First-principles data

- BaPdZn2 [Cmcm, no. 63]: DFT-r2SCAN formation energy from the elements -0.5 eV atom⁻¹
- tetragonal Rb2KInF6, electrons as charge carriers: r2SCAN+SOC absolute Seebeck coefficient S(T = 900 K) at doping level N = 1e+18 cm⁻³ -565 uV/K, absolute Seebeck coefficient S(T = 900 K) at doping level N = 1e+19 cm⁻³ -368 uV/K, absolute Seebeck coefficient S(T = 900 K) at doping level N = 1e+20 cm⁻³ -181 uV/K
- CaYAg4 [Cmmm, no. 65]: DFT-r2SCAN resistivity–mean free path product along the worst axis 15.4 ×10⁻¹⁶ Ω m²
- Ba2PrSbO6 [R-3]: r2SCANh (remark: 4f levels left out) calculated Eg (direct) 5.79 eV